DFT results

Formula & Space group & System & Functional & Remark & Result \\
\hline
Sn$_{2}$O$_{3}$ (tin sesquioxide) & R-3 & missing Sn atom, 6c position, (x, y, z) = (0, 0, 0.11), growth chemical potentials minimizing the defect's E$_{form}$ & r²SCAN+rVV10 with HSE06 band edges & further charges may be stable & formation energy at the VBM for charge state -2 5.44 eV \\
Ta2TiC3 & P-3m1 & - & r²SCAN+SOC & - & D(E) averaged from about 0.4 eV below to about 0.4 eV above E$_{F}$ 0.297 states/eV per atom \\
BiFeO$_{6}$Ra$_{2}$ & Fm-3m & - & HSE & - & calculated direct gap E$_{g}$^dir 0.89 eV; calculated fundamental gap including spin–orbit effects 0.92 eV \\
CeO$_{8}$UY$_{2}$ & Pmmm & - & r²SCAN & - & minimum uranium–oxygen bond distance d$_{min}$ 2.16 Å; minimum yttrium–oxygen bond distance d$_{min}$ 2.31 Å; minimum cerium–oxygen bond distance d$_{min}$ 2.32 Å \\